Ba2GaVO6 (Fm-3m) | PET-MAD-S 1.6 (machine-learned potential) | unit cell volume 491.8 Å³ | number of formula units Z 4
AlNi (P4/mmm) | PBEsol | unit cell volume 23.44 Å³ | number of atoms in the cell 2
full-Heusler Ni2TiIn | PBEsol | unit cell volume 220.0 Å³ | number of formula units Z 4 | volume per atom 13.75 Å³
PrMgSb2Te6 (R3) | r2SCAN+rVV10 | unit cell volume (hexagonal axes, 30 atoms) 1041 Å³
diamond (C) | vdW-DF2 | unit cell volume 46.80 Å³ | number of atoms in the cell 8
Ni26RuPt50Zn (P3) | r²SCAN | unit cell volume 1097 Å³ | number of atoms in the cell 78
CsCl-type CoSi (Pm-3m) | LDA | unit cell volume (Z = 1) 20.41 Å³
Ti4VMn5 (P4/mmm) | r²SCAN | unit cell volume (Z = 1) 137.0 Å³